Zn$_{3}$CoO$_{4}$ (space group Pmn2$_{1}$) by r2SCAN+U => spacing between the uppermost valence band and the next one of like spin 0.00 eV
Sn$_{11}$GeSe$_{24}$ (space group P$\bar{3}$m1) by r²SCAN => net spin moment 0.0 μ_B/atom